Calculated properties

cubic ordered GaAs0.875P0.125 [F-43m, no. 216]
functional: DFT-r2SCAN
Fröhlich-model mass m* of valence-band holes: 0.37 m_0
me* (Fröhlich model): 0.063 m_0

monoclinic Cu2SiS3
functional: DFT-r2SCAN
Fröhlich-model mass m* of valence-band holes: 1.2 m_0
me* (Fröhlich model): 0.30 m_0

ilmenite-type ZnTiO3 [R-3]
functional: DFT-r2SCAN
Fröhlich-model mass m* of valence-band holes: 1.6 m_0
me* (Fröhlich model): 4.0 m_0